[PET-OMAD-S+D3(BJ) (machine-learned potential)] CdZnTe2 [P3m1]: cell volume V (4 atoms) = 119.5 Å³
[r2SCAN+rVV10] ZrNb2O7 [Ima2]: volume of the unit cell = 492.4 Å³, number of atoms in the cell = 40